LaSe2 [P21/c] (300 K) was studied in r²SCAN+rVV10, where its phonon thermal conductivity in the a direction inside one 100 nm grain equals 1.9 W/(m K), its κ_L along b in a single 100 nm grain equals 2.1 W/(m K) and its lattice thermal conductivity κ_L of an individual 100 nm crystallite along the c axis equals 1.8 W/(m K). largely disordered Sc3W deposited on ZrO2 was studied in DFT (r2SCAN) (remark: a learned potential made the glass), where its electrode work function (WF) after interface cleavage equals 3.361 eV and its work of separation W_sep without relaxation equals 5.412 J m-2. Ba3(VO)2(PO4)4 [P-1] was studied in DFT (r2SCAN), where its elastic stiffness constant C45 equals 4.3 GPa, its elastic stiffness constant C46 equals -0.5 GPa and its elastic stiffness constant C56 equals 1.4 GPa. Cu3MnCr8Se16 [R3m] was studied in DFT (r2SCAN), where its occupation n_4p per Se atom equals 4.6 and its occupied Se 4p band center relative to the Fermi level equals -3.07 eV. Within r²SCAN+rVV10, ordered RbSr0.5Ca0.5As [P-4m2] is found to have an effective mass of electrons of 0.26 m_e. Within r²SCAN+rVV10, the (010) facet of dimorphite (As4S3) [Pnma] is found to have a surface ionization potential (IP) of 6.03 eV. Within DFT (r2SCAN), RbP4N7 [Pnma] is found to have a centre of the most intense infrared absorption band of 1184 1/cm, an integrated intensity of the strongest infrared absorption band of 3949 km/mol, a summed IR intensity ΣI_IR of 17651 km/mol and a largest ω_LO among the polar modes of 1366 1/cm. Mn2IrO6 [Pnnm] was studied in r²SCAN+U, where its density of electronic states at ε_F equals 0.042 per eV per atom. Within r²SCAN, from the elastic constants, α-PbO2-type GeO2 [Pbcn] is found to have a v_L (polycrystal) of 8.53 km/s, a S-wave velocity V_S of the polycrystalline aggregate of 4.84 km/s and a Debye temperature θ_D calculated from elastic constants of 764 K. Experimentally, GeO2 (rutile, P42/mnm) has a longitudinal speed of sound of 8.56 km/s (293 K, Hill average of single-crystal elastic constants, ultrasonic pulse), a transverse speed of sound of 4.85 km/s (polycrystal) and a Debye temperature of 773.3 K (293 K, from elastic constants, Hill average of single-crystal elastic constants, ultrasonic pulse). Within DFT (r2SCAN), ordered PtZn2Ga0.5Al0.5 [P-6m2] is found to have an occupation n_4p per Ga atom of 2.8, an occupied Ga 4p band center relative to the Fermi level of -3.97 eV, an occupation n_3p per Al atom of 2.8 and an occupied Al 3p band center relative to the Fermi level of -3.98 eV. Within DFT (r2SCAN), the (111) Li3Ga3N4 surface [I-42m] is found to have a surface formation energy of 0.92 J m-2. α-Zr was studied in r²SCANh, where its Debye temperature (Θ_D) equals 318 K. Experiment gives it a Debye temperature of 291 K (calorimetric, low-temperature limit). Sc3AsO6 [P21/m] was studied in r²SCAN+rVV10, where its average volume per atom equals 13.7 Å^3/atom. Y6C2O2N [C2/m] was studied in DFT (r2SCAN), where its maximum ρλ over the transport axes equals 38.2 ×10⁻¹⁶ Ω m². Within the study of adsorption in BEEF-vdW (on RPBE's structures), the (0001) surface of MnCo3Ge2 [P-3m1] is found to have a standard deviation of the oxygen adsorption energy over the BEEF-vdW ensemble of 0.29 eV. LaCdGa [P63/mmc] was studied in hybrid DFT (HSE06), where its frequency of the lowest Γ-point optical mode (negative values denote imaginary frequencies) equals -134.1 1/cm.